## Tl2SeSO4F2 [Pm]
HSE06 hybrid DFT results
energy of mixing ΔE$_{mix}$ (reference states: TlSeO$_{2}$F and TlSO$_{2}$F, both in space group P21/m): 0.029 meV/atom